DFT results

## Cd2(C4O4)(OH)2 [Pbca, #61]
r²SCAN+rVV10 results
shear modulus: 21.5 GPa
modulus of elasticity in tension: 57.4 GPa
negative ratio of transverse to axial strain: 0.33
mass density: 3.93 g cm⁻³
B: 55.7 GPa
universal elastic anisotropy index: 0.81

## CaMgZn11 [C2/m, #12]
DFT-r2SCAN results
shear modulus: 40.2 GPa
modulus of elasticity in tension: 102 GPa
negative ratio of transverse to axial strain: 0.27
mass density: 6.28 g cm⁻³
B: 72.5 GPa
universal elastic anisotropy index: 0.76

## YMn4P2 [P42/mnm]
DFT-r2SCAN results
shear modulus: 78 GPa
modulus of elasticity in tension: 181 GPa

## W2C [Pbcn, #60]
DFT-PBEsol results
shear modulus: 180 GPa
modulus of elasticity in tension: 462 GPa
experimental value: W2C (L'3 type, hexagonal, P63/mmc): Young's modulus = 419.72 GPa